DFT results

| Compound | Space group | Method | Result |
|---|---|---|---|
| Ba4CrSn3O12 | Im-3m | r²SCAN+U | spontaneous magnetization 0.086 T |
| CeB2O4Br | P-1 | r²SCAN+U | spontaneous magnetization 0.10 T |
| CrFe2Rh | I4/mmm | r2SCAN | spontaneous magnetization 0.63 T; spin polarization at the Fermi level -59 % |
| RbCuIrCl6 | C2 | r²SCAN+rVV10 | spontaneous magnetization 0.048 T |
| ScNpMoO6 | P42nm | r²SCAN+U | spontaneous magnetization 0.41 T |
| Mn3Pd4Ga | I4/mmm | r2SCAN | spontaneous magnetization 0.46 T; spin polarization at the Fermi level 30 % |
| Sc5Bi | Cmmm | r2SCAN | spontaneous magnetization 0.28 T; spin polarization at the Fermi level 28 % |
| Ta2Fe5GaB2 | P4/mbm | r2SCAN | spontaneous magnetization 0.13 T; spin polarization at the Fermi level -15 % |